At the PET-OMat-S (machine-learned potential) level, AuC2GeHf4 [Amm2, No. 38] shows a unit cell volume of 260.1 Å³ and a number of atoms in the cell of 16.
According to MACE-MPA-0 (machine-learned potential), BaGePtSr [R3m, No. 160] has a unit cell volume (hexagonal axes) of 437.7 Å³ and a number of formula units Z of 3.
According to r²SCAN+rVV10, In3N2Y9 [P-3m1, No. 164] has a cell volume V (Z = 1) of 337.0 Å³.
At the PET-OMat-S (machine-learned potential) level, ordered CdS0.75Se0.25 [Pm, No. 6] shows a unit cell volume (8 atoms) of 216.5 Å³ and a volume per atom of 27.07 Å³.
At the r2SCAN meta-GGA level, Co4CuAg5Al4 [P-1] shows a cell volume of 194.2 Å³ and a number of formula units Z of 1.
According to r²SCAN+rVV10, C12H12Ho2N2O16 [P-1, No. 2] has a cell volume V of 425.0 Å³ and a number of formula units Z of 1.
According to r²SCAN+rVV10, AsK2PZn2 [P-6m2, No. 187] has a unit cell volume (6 atoms) of 148.3 Å³.
According to PET-OMat-S+D3(BJ) (machine-learned potential), Li3NbS4 [P-43m, No. 215] has a volume of the unit cell (8 atoms) of 204.3 Å³.
At the SevenNet-l3i5 (machine-learned potential) level, Hg2Mg2S3Te [Pmmm, No. 47] shows a unit cell volume of 179.4 Å³ and a number of formula units Z of 1.
According to HSE06 hybrid DFT, Cs2NiRh2S4 [Cmme, No. 67] has a unit cell volume (36 atoms) of 924.7 Å³.
At the OFR2 level, HfSe2 [Pca2_1, No. 29] shows a unit cell volume (12 atoms) of 266.9 Å³ and a volume per atom of 22.24 Å³.
According to r2SCAN meta-GGA, SrMgNiGa [R3m] has a volume of the conventional unit cell (hexagonal axes, 12 atoms) of 278.8 Å³.
At the PET-OMat-S (machine-learned potential) level, GeO8Zr3 [I-42m, No. 121] shows a unit cell volume of 269.8 Å³, a number of atoms in the cell of 24 and a volume per atom of 11.24 Å³.
At the SevenNet-l3i5 (machine-learned potential) level, LiRh2Sn [Fm-3m, No. 225] shows a unit-cell volume (16 atoms) of 239.9 Å³.
At the HSE06 hybrid DFT level, Au4Pt2Rh3 [Fmm2, No. 42] (remark: doubtful) shows a cell volume of 571.3 Å³ and a number of formula units Z of 4.
According to r2SCAN meta-GGA, Ba3Ga2O6 [I4/mmm, No. 139] has a cell volume V (Z = 2) of 339.7 Å³ and a volume per atom of 15.44 Å³.